Calculated properties

With r2SCAN, we obtain for tetragonal Ba₂Au₃AlSn₄ (space group P4̄m2, no. 115) a unit cell volume (10 atoms) of 262.2 Å³ and a volume per atom of 26.22 Å³.
With r2SCAN, we obtain for RbNS3 (space group R3m) a unit cell volume (hexagonal axes, Z = 3) of 392.7 Å³ and a volume per atom of 26.18 Å³.
With PBEsol, we obtain for CsLiTeBr4Cl2 (space group C2) a cell volume (Z = 2) of 644.6 Å³.
Calculations on tetragonal NaAlSe₂ (space group I4̄2d, no. 122) with mBEEF (remark: doubtful: it relaxed to a cell whose proportions differ from the given one's by over 8%) yield a cell volume of 420.4 Å³, a number of formula units Z of 4 and a volume per atom of 26.28 Å³.
Calculations on YNiP2 (space group I-4m2) with r2SCAN yield a unit-cell volume of 132.4 Å³ and a number of formula units Z of 2.
With HSE06, we obtain for orthorhombic Ti₂MoPd₃Ge₃ (space group Amm2, no. 38) a unit-cell volume (18 atoms) of 275.1 Å³.
With r2SCAN, we obtain for monoclinic YScO₃ (space group P2₁/m, no. 11) a unit cell volume (Z = 2) of 128.7 Å³ and a volume per atom of 12.87 Å³.
With PBEsol, we obtain for monoclinic Ga₅BN₃P₃ (space group Cm, no. 8) a volume of the unit cell (24 atoms) of 341.7 Å³ and a volume per atom of 14.24 Å³.
With r2SCAN, we obtain for triclinic CuV₈O₂₀ (space group P1̄, no. 2) a cell volume V of 360.2 Å³ and a number of formula units Z of 1.
Calculations on NaLiSeS (space group P3m1) with PET-OMat-S (machine-learned potential) yield a conventional cell volume of 170.8 Å³ and a number of atoms in the cell of 8.
Calculations on orthorhombic RbPCrO₄ (space group Pna2₁, no. 33) with PBE+U yield a volume of the unit cell of 457.5 Å³ and a number of formula units Z of 4.
With PET-OMat-S (machine-learned potential), we obtain for monoclinic Ce₃YRh₄P₄ (space group C2, no. 5) a cell volume V of 460.0 Å³ and a number of formula units Z of 2.
With PBE, we obtain for cubic CoSi (space group Fm3̄m, no. 225) a unit cell volume of 101.1 Å³, a number of atoms in the cell of 8 and a volume per atom of 12.64 Å³.
Calculations on tetragonal Sr₂TiMnO₆ (space group P4/mmm, no. 123) with PBEsol (remark: not the ground state) yield a cell volume of 113.4 Å³ and a number of formula units Z of 1.
With AM05, we obtain for tetragonal LiInO₂ a unit-cell volume (Z = 4) of 179.6 Å³ and a volume per atom of 11.23 Å³.
With r²SCAN+U, we obtain for triclinic Li₃Fe₂O₅ (space group P1̄, no. 2) a volume of the unit cell (20 atoms) of 175.8 Å³.